Computed values

r²SCAN gives Sn₂PbSi₅ [No. 35] a unit-cell volume of 409.1 Å³ and a number of atoms in the cell of 16.

MS-B86bl gives BaAu₂Ga [No. 166] a unit-cell volume (hexagonal axes, Z = 3) of 309.6 Å³.

r2SCAN+rVV10 predicts that K₂TlGdI₆ [No. 146] has a unit-cell volume (hexagonal axes, 30 atoms) of 1372 Å³.

MACE-MPA-0+D3(BJ) (machine-learned potential) gives Cs₂NaTa₃O₉ [No. 164] a unit-cell volume of 202.8 Å³ and a number of atoms in the cell of 15.